Computed values

r2SCAN+rVV10 gives Ge<sub>2</sub>MoO<sub>7</sub> (P2<sub>1</sub>, No. 4) a volume of the conventional unit cell of 813.6 Å³, a number of atoms in the cell of 80 and a volume per atom of 10.17 Å³.
DFT-r2SCAN predicts that Ge<sub>3</sub>Si<sub>4</sub>C<sub>7</sub> (R3m, No. 160) has a volume of the conventional unit cell (hexagonal axes, 42 atoms) of 461.9 Å³.